Formula  Symmetry  Theory  Result
nickel platinum silicide (NiPt3Si8)  Pm-3m  PBEsol  volume of the unit cell 183.8 Å³; number of atoms in the cell 12
β-AlLiH4  -  PBE+D3(BJ)  cell volume (Z = 4) 197.1 Å³
intermetallic TaPt2Pd  Pmmn  PET-OMat-S (machine-learned potential)  volume of the conventional unit cell 125.9 Å³; number of formula units Z 2
Cr3Ru  Immm  PBEsol  unit cell volume 94.50 Å³; number of atoms in the cell 8
Hf3ScGa2Al2  C2/m  MACE-MPA-0 (machine-learned potential)  unit cell volume (Z = 2) 296.3 Å³
rock-salt YN  Fm-3m  r2SCAN  unit-cell volume 117.0 Å³; number of atoms in the cell 8
intermetallic Pd3PtAg4  C222  PBEsol  conventional cell volume (Z = 2) 248.9 Å³
Ca2BN2Br  R-3m  r2SCAN  cell volume V (hexagonal axes) 333.4 Å³; number of atoms in the cell 18